* Bi2Mg4O9 (P-3c1), electrons: HSE06+SOC maximum S²σ/τ at 300 K 2.4 ×10¹⁰ W/(m K² s), maximum S²σ/τ at 600 K 6.7 ×10¹⁰ W/(m K² s), maximum S²σ/τ at 900 K 12 ×10¹⁰ W/(m K² s)
* C15 Laves phase CeIr2 (100) surface, terminated by half a layer of Ce over 2 Ir: DFT (r2SCAN) Ce surface-atom displacement along the outward normal, referenced to the slab center -0.24 Å
* Pt6Zn5In (Immm): DFT (r2SCAN) bulk modulus B0 190 GPa
* monoclinic ZrO2 (P21/c), scandium–carbon complex (Sc_Zr–C_O): DFT (r2SCAN) (remark: C_O–Sc_Zr(+3) has rearranged away from the named sites) metastable (4+/3+) CTL above the VBM 0.94 eV, metastable (3+/2+) CTL above the VBM 2.37 eV
* Y3Sc (P63/mmc): DFT (r2SCAN) electric field gradient Vzz at Y -0.77 ×10²¹ V/m², quadrupole asymmetry parameter for yttrium 0.80, electric field gradient Vzz at Sc 0.07 ×10²¹ V/m², quadrupole asymmetry parameter for scandium 0.00, magnitude of the Sc quadrupole coupling constant 0.373 MHz, max. NQR freq. (Sc) 0.080 MHz
* Sr2CoWO6 (P21/c): r2SCAN+U maximum phonon frequency 837 cm-1, mean vibrational frequency 316 cm-1, Debye temperature ΘD based on the mean phonon frequency ⟨ω⟩ 607 K, largest frequency gap in the phonon band structure 88 cm-1, zero-point energy correction 58.8 meV/atom, isochoric specific heat capacity (298 K) 0.389 J/(g K)
* BaCaNb4O12 (P4/mmm): DFT (r2SCAN) mass per unit volume 4.94 g/cc
* LiBaBiICl5 (P1): DFT (PBEsol) formation energy per atom -1.65 eV per atom